{"formula": "rhombohedral MgAl₂GeO₆", "sg": "R3, rhombohedral", "xc": "r²SCAN", "unit cell volume (hexagonal axes, 30 atoms) [Å³]": 270.3, "volume per atom [Å³]": 9.010}
{"formula": "cubic Laves phase GdAl₂", "xc": "rev-vdW-DF2", "unit cell volume [Å³]": 488.6, "number of formula units Z": 8, "volume per atom [Å³]": 20.36}
{"formula": "tetragonal Sr₂TiSnO₆ (strontium titanium tin oxide)", "sg": "P4mm, tetragonal", "xc": "DFT-LDA", "unit cell volume [Å³]": 122.7, "number of atoms in the cell": 10}
{"formula": "BaMgIn3", "sg": "I-4m2", "xc": "PET-OMAD-S (machine-learned potential)", "unit cell volume (Z = 2) [Å³]": 285.5}
{"formula": "monoclinic Ge₂BiSbTe₅", "sg": "Cm, monoclinic", "xc": "r²SCAN", "remark": "doubtful: the k-mesh, or the interpolation on it, may be too coarse", "unit cell volume (18 atoms) [Å³]": 591.4}
{"formula": "rhombohedral ScInN₂ (scandium indium nitride)", "sg": "R3̄m, rhombohedral", "xc": "AM05", "unit cell volume (hexagonal axes) [Å³]": 143.9, "number of formula units Z": 3}
{"formula": "rhombohedral KNaSn₂O₃ (potassium sodium tin oxide)", "sg": "R32, rhombohedral", "xc": "r²SCAN", "unit cell volume (hexagonal axes, 21 atoms) [Å³]": 405.3}
{"formula": "tetragonal Cu-Al compound CuAl₄", "sg": "I4/mmm, tetragonal", "xc": "EAM (force field)", "unit cell volume (10 atoms) [Å³]": 157.5}
{"formula": "orthorhombic W₂AlB₂ (tungsten aluminum boride)", "sg": "Cmmm, orthorhombic", "xc": "r²SCAN", "unit cell volume (Z = 2) [Å³]": 110.8, "volume per atom [Å³]": 11.08}
{"formula": "tetragonal Cd₂GeSiAs₄", "sg": "I4̄, tetragonal", "xc": "SG4", "unit cell volume [Å³]": 388.2, "number of formula units Z": 2, "volume per atom [Å³]": 24.26}
{"formula": "monoclinic Ge₂Ga₂Bi₂SeS", "sg": "Pm, monoclinic", "xc": "HSE06+D3", "unit cell volume [Å³]": 224.4, "number of formula units Z": 1}
{"formula": "orthorhombic Sn₂GeSi₅", "sg": "Cmm2, orthorhombic", "xc": "PET-OMAD-S (machine-learned potential)", "unit cell volume [Å³]": 376.4, "number of formula units Z": 2}